First-principles data

[PBEsol+D3(BJ)] SbGa3N2P2 [P3m1]: density of states within about 0.2 eV of the Fermi level = 0.210 states/eV per atom
[r2SCAN+rVV10] C₈H₁₇B₁₀NO [No. 4]: electrons per atom (filled shells, O 2p) = 4.8, band centre from the valence band top (filled shells, O 2p) = -2.76 eV, electrons per atom (filled shells, N 2p) = 3.6, band centre from the valence band top (filled shells, N 2p) = -3.31 eV
[r2SCAN+rVV10] Al₀.₃₄Sn₀.₃₂In₀.₂Ga₀.₁₄O₁.₆₆ glass (remark: a learned potential made the glass; this method failed its lab check; its conductivities tend to be low): Allen-Feldman thermal conductivity at 300 K = 0.818 W/(m K), thermal diffusivity at 300 K = 0.335 mm²/s
[r2SCAN + spin-orbit coupling] YAlO3 [R-3c], holes: highest power factor over relaxation time (300 K) = 20 ×10¹⁰ W/(m K² s), highest power factor over relaxation time (600 K) = 48 ×10¹⁰ W/(m K² s), highest power factor over relaxation time (900 K) = 65 ×10¹⁰ W/(m K² s)
[r2SCAN + spin-orbit coupling] SrIrP [P213] (remark: The undoped crystal's own electrons and holes change the coefficient by 10 μV/K or more up to 10²¹ per cm³ at 300 K, up to 10²¹ at 600 K and up to 10²¹ at 900 K, and the second set's often at heavier doping and lower temperature too. Those values hang on the overlap, and on giving electrons and holes the same relaxation time. r2SCAN can close a real gap. HSE06 gives these bands no gap): undoped Seebeck coefficient (300 K) = 3 μV/K, undoped Seebeck coefficient (600 K) = 6 μV/K, undoped Seebeck coefficient (900 K) = 9 μV/K
[r2SCAN with HSE06 band edges] Ge7Si9 [Pm], Ge vacancy, site 1a at 0.63 0 0.63: emission width at 300 K (hole capture at charge -2) = 0.21 eV
[r2SCAN with HSE06 band edges] γ-orthorhombic B, Bᵢ (remark: further charges may be stable): zero phonon line (electron capture at charge +2) = 1.73 eV, relaxation energy (electron capture at charge +2) = 0.45 eV, emission peak if radiative (electron capture at charge +2) = 1.28 eV
[r²SCAN] Ru₂TaY [No. 225]: states at the Fermi level = 0.14 per eV per atom
[r2SCAN+rVV10 shifted to the HSE06 gap] C₁₆H₂₀CoMo₆N₆O₂₂ [No. 2]: onset of direct absorption at 1 per μm = 3.14 eV, calculated onset above band gap = 0.16 eV, onset of direct absorption at 10 per μm = 4.83 eV, direct absorption at 589 nm = 0.00 per μm, efficiency of an ideal solar cell 0.5 μm thick by direct absorption = 3.0 %
[r²SCAN] Ac₃RuO₉B [No. 173], Ru-99 Moessbauer spectrometry: isomer shift against Ru metal (Ru) = 0.27 mm/s, quadrupole coupling (Ru) = -1.16 mm/s, field gradient Vzz (Ru) = -15.0 ×10²¹ V/m², field gradient's asymmetry (Ru) = 0.26
[r²SCAN] FeTaY [No. 129]: nearest neighbours (Ta–Fe) = 2.51 Å, nearest neighbours (Y–Fe) = 2.83 Å
[HSE06] aeschynite-type Ta₂CaO₆: calculated least direct gap = 5.11 eV, calculated band gap with spin-orbit coupling = 5.09 eV, density = 7.38 g/cm³, energy above competing phases = -25 meV/atom; vs experiment: Ta2CaO6 (phase not stated): band gap = 4.0 eV
[r2SCAN with HSE06 band edges] columbite-type V₂ZnO₆, Cl_{O}, Wyckoff 8d, x = 0.08, y = 0.12, z = 0.6: zero phonon line (hole capture at charge 0) = 2.42 eV, relaxation energy (hole capture at charge 0) = 0.60 eV, mean phonon energy (hole capture at charge 0) = 75 meV, lower bound on the Huang Rhys factor (hole capture at charge 0) = 8.0, classical barrier to nonradiative capture (hole capture at charge 0) = 1.39 eV, emission peak if radiative (hole capture at charge 0) = 1.82 eV
[r2SCAN+U] Rb2PbNpBr8 [P2/m]: electrons per atom (filled shells, Np 5f) = 3.8, band centre from the valence band top (filled shells, Np 5f) = -1.72 eV, electrons per atom (filled shells, Br 4p) = 5.4, band centre from the valence band top (filled shells, Br 4p) = -1.63 eV
[r2SCAN+U] Ag2CuFeO4 [P2/m]: rms displacement at 298 K (Fe, a) = 0.071 Å, rms displacement at 298 K (Fe, b) = 0.070 Å, rms displacement at 298 K (Fe, c) = 0.084 Å, rms displacement at 298 K (O, a) = 0.080 Å, rms displacement at 298 K (O, b) = 0.082 Å, rms displacement at 298 K (O, c) = 0.078 Å
[r²SCAN] Sn₆Pd₄Sr [No. 121]: states at the Fermi level per eV per atom of its element (Sr 4d) = 0.31, states at the Fermi level per eV per atom of its element (Pd 4d) = 0.28, states at the Fermi level per eV per atom of its element (Sn 5s) = 0.13, states at the Fermi level per eV per atom of its element (Sn 5p) = 0.42